Task: estimate the r2SCAN meta-GGA result for Pd6Ag2Au [Fmmm].
Answer: states at the Fermi level per eV per atom of its element (Pd 4d) 1.21, states at the Fermi level per eV per atom of its element (Ag 4d) 0.097 and states at the Fermi level per eV per atom of its element (Au 5d) 0.33

Task: estimate the r2SCAN meta-GGA result for Ga3RuY10 [P63/mmc].
Answer: states at the Fermi level per eV per atom of its element (Y 4d) 0.85, states at the Fermi level per eV per atom of its element (Ru 4d) 0.20, states at the Fermi level per eV per atom of its element (Ga 4s) 0.031 and states at the Fermi level per eV per atom of its element (Ga 4p) 0.53

Task: estimate the r²SCAN+U result for VWO4 [Pbcn].
Answer: states at the Fermi level per eV per atom of its element (V 3d) 0.14, states at the Fermi level per eV per atom of its element (W 5d) 0.11 and states at the Fermi level per eV per atom of its element (O 2p) 0.023

Task: estimate the r2SCAN meta-GGA result for Sc4AsPSe2 [P2/m].
Answer: states at the Fermi level per eV per atom of its element (Sc 3d) 0.72, states at the Fermi level per eV per atom of its element (As 4s) 0.003, states at the Fermi level per eV per atom of its element (As 4p) 0.066, states at the Fermi level per eV per atom of its element (P 3p) 0.053 and states at the Fermi level per eV per atom of its element (Se 4p) 0.073

Task: estimate the r2SCAN meta-GGA result for C15 Mo2Zr.
Answer: states at the Fermi level per eV per atom of its element (Zr 4d) 0.44 and states at the Fermi level per eV per atom of its element (Mo 4d) 0.41

Q: What does r2SCAN meta-GGA give for Sc5Mg4Al [P4/mmm]?
A: The states at the Fermi level per eV per atom of its element (Sc 3d) is 1.19 and the states at the Fermi level per eV per atom of its element (Al 3p) is 0.22.

Task: estimate the r2SCAN meta-GGA result for Mg5CaSr6 [Cmmm].
Answer: states at the Fermi level per eV per atom of its element (Sr 4d) 1.18 and states at the Fermi level per eV per atom of its element (Ca 3d) 0.73

Task: estimate the r²SCAN+U+rVV10 result for KCuMnBr5 [C2/c].
Answer: states at the Fermi level per eV per atom of its element (Cu 3d) 0.24, states at the Fermi level per eV per atom of its element (Mn 3d) 0.037 and states at the Fermi level per eV per atom of its element (Br 4p) 0.065

Task: estimate the r2SCAN meta-GGA result for Ti12CuGa3 [P4/mmm].
Answer: states at the Fermi level per eV per atom of its element (Ti 3d) 0.96, states at the Fermi level per eV per atom of its element (Cu 3d) 0.14, states at the Fermi level per eV per atom of its element (Ga 4s) 0.009 and states at the Fermi level per eV per atom of its element (Ga 4p) 0.12

Q: What does r²SCAN+rVV10 give for Ac3SiSe2 [Immm]?
A: The states at the Fermi level per eV per atom of its element (Ac 6d) is 0.46, the states at the Fermi level per eV per atom of its element (Ac 5f) is 0.067, the states at the Fermi level per eV per atom of its element (Si 3p) is 0.14 and the states at the Fermi level per eV per atom of its element (Se 4p) is 0.041.

Q: What does r2SCAN meta-GGA give for AlCo2Y2 [Cmmm]?
A: The states at the Fermi level per eV per atom of its element (Y 4d) is 0.40, the states at the Fermi level per eV per atom of its element (Co 3d) is 0.33 and the states at the Fermi level per eV per atom of its element (Al 3p) is 0.49.

Task: estimate the r2SCAN meta-GGA result for Mo5W3 [Im-3m].
Answer: states at the Fermi level per eV per atom of its element (W 5d) 0.31 and states at the Fermi level per eV per atom of its element (Mo 4d) 0.46

Q: What does r2SCAN meta-GGA give for Sr2MgNiSn6 [P-3m1]?
A: The states at the Fermi level per eV per atom of its element (Sr 4d) is 0.30, the states at the Fermi level per eV per atom of its element (Ni 3d) is 0.87, the states at the Fermi level per eV per atom of its element (Sn 5s) is 0.11 and the states at the Fermi level per eV per atom of its element (Sn 5p) is 0.50.

Task: estimate the r2SCAN meta-GGA result for ZnPt6Co [P4/mmm].
Answer: states at the Fermi level per eV per atom of its element (Co 3d) 0.47, states at the Fermi level per eV per atom of its element (Pt 5d) 0.80 and states at the Fermi level per eV per atom of its element (Zn 3d) 0.008

Q: What does r2SCAN meta-GGA give for La2YPd4Sn3 [P-4m2]?
A: The states at the Fermi level per eV per atom of its element (La 5d) is 1.15, the states at the Fermi level per eV per atom of its element (La 4f) is 0.10, the states at the Fermi level per eV per atom of its element (Y 4d) is 0.85, the states at the Fermi level per eV per atom of its element (Pd 4d) is 0.30, the states at the Fermi level per eV per atom of its element (Sn 5s) is 0.029 and the states at the Fermi level per eV per atom of its element (Sn 5p) is 0.69.

Task: estimate the r2SCAN meta-GGA result for Cu4Rh3Ti4 [Immm].
Answer: states at the Fermi level per eV per atom of its element (Ti 3d) 0.92, states at the Fermi level per eV per atom of its element (Rh 4d) 0.42 and states at the Fermi level per eV per atom of its element (Cu 3d) 0.068

Task: estimate the r2SCAN meta-GGA result for V2AuSn [I4/mmm].
Answer: states at the Fermi level per eV per atom of its element (V 3d) 0.66, states at the Fermi level per eV per atom of its element (Au 5d) 0.076, states at the Fermi level per eV per atom of its element (Sn 5s) 0.016 and states at the Fermi level per eV per atom of its element (Sn 5p) 0.14

Task: estimate the r2SCAN meta-GGA result for Ga2Pd2SrBa [P-3m1].
Answer: states at the Fermi level per eV per atom of its element (Ba 5d) 0.68, states at the Fermi level per eV per atom of its element (Sr 4d) 0.46, states at the Fermi level per eV per atom of its element (Pd 4d) 0.21, states at the Fermi level per eV per atom of its element (Ga 4s) 0.050 and states at the Fermi level per eV per atom of its element (Ga 4p) 0.92

Task: estimate the r²SCAN+U+rVV10 result for MnIBr2 [Cm].
Answer: states at the Fermi level per eV per atom of its element (Mn 3d) 0.37, states at the Fermi level per eV per atom of its element (I 5p) 0.79 and states at the Fermi level per eV per atom of its element (Br 4p) 0.51

Task: estimate the r2SCAN meta-GGA result for Ge3Se2S [C2/m].
Answer: states at the Fermi level per eV per atom of its element (Ge 4s) 0.00, states at the Fermi level per eV per atom of its element (Ge 4p) 0.002, states at the Fermi level per eV per atom of its element (Se 4p) 0.001 and states at the Fermi level per eV per atom of its element (S 3p) 0.001

Q: What does r2SCAN meta-GGA give for Ga6AgMg [Cmmm]?
A: The states at the Fermi level per eV per atom of its element (Ag 4d) is 0.061, the states at the Fermi level per eV per atom of its element (Ga 4s) is 0.10 and the states at the Fermi level per eV per atom of its element (Ga 4p) is 0.31.

Q: What does r2SCAN meta-GGA give for FeNbSi [P21/m]?
A: The states at the Fermi level per eV per atom of its element (Nb 4d) is 0.68, the states at the Fermi level per eV per atom of its element (Fe 3d) is 0.73 and the states at the Fermi level per eV per atom of its element (Si 3p) is 0.11.

Task: estimate the r2SCAN meta-GGA result for VW8 [I4/mmm].
Answer: states at the Fermi level per eV per atom of its element (V 3d) 0.48 and states at the Fermi level per eV per atom of its element (W 5d) 0.26

Task: estimate the r²SCAN+rVV10 result for Ca8As5Se [I-4].
Answer: states at the Fermi level per eV per atom of its element (Ca 3d) 0.18, states at the Fermi level per eV per atom of its element (As 4s) 0.003, states at the Fermi level per eV per atom of its element (As 4p) 0.95 and states at the Fermi level per eV per atom of its element (Se 4p) 0.10